Ag₂AlGaTe₄ [P2₁] by DFT-HSE06 → unit-cell volume 487.5 Å³, number of formula units Z 2
rhombohedral lithium niobate [R3c] by PET-OMat-S+D3(BJ) (machine-learned potential) → unit cell volume (hexagonal axes) 321.6 Å³, number of atoms in the cell 30, volume per atom 10.72 Å³
Hf₂TiSi₆ [C222] by rSCAN → unit-cell volume (Z = 2) 278.2 Å³
Pa₃Tc₂RhSn₃ [C2/m] by DFT-r2SCAN → conventional cell volume (Z = 4) 810.7 Å³
CdZnS₂ [P-4m2] by DFT-PBEsol → conventional cell volume 175.3 Å³, number of formula units Z 2
CaGaBSnO6 [R3] by DFT-HSE06 → unit cell volume (hexagonal axes, 30 atoms) 363.5 Å³
YNiF₅ [C2/c] by r2SCAN+U → unit cell volume 399.6 Å³, number of formula units Z 4
InAlN2 [Cm] by PET-OMat-S (machine-learned potential) → conventional cell volume 210.3 Å³, number of formula units Z 4, volume per atom 13.14 Å³
hexagonal palladium silicide by optB88-vdW → conventional cell volume 130.6 Å³, number of atoms in the cell 9
rutile-type nickel(II) fluoride by DFT-PBE → unit-cell volume (Z = 2) 68.98 Å³, volume per atom 11.50 Å³
Hf₂GeN₄ [P-3m1] by DFT-PBEsol → cell volume V 94.27 Å³, number of formula units Z 1
ordered Ba₀.₅Sr₀.₅PtPb₃ [Amm2] by r2SCAN+SOC → cell volume V (20 atoms) 590.3 Å³
Fe₂Co₄GaSi [R-3m] by DFT-r2SCAN → cell volume (hexagonal axes) 268.1 Å³, number of atoms in the cell 24
Ca₂LaMn₄O₈ [Amm2] by PBE+U → unit cell volume 428.7 Å³, number of atoms in the cell 30
CrB-type calcium monosilicide by DFT-PBE → cell volume 190.8 Å³, number of formula units Z 4, volume per atom 23.85 Å³
BaTa2P2 [I4/mmm] by DFT-r2SCAN → cell volume V 220.8 Å³, number of atoms in the cell 10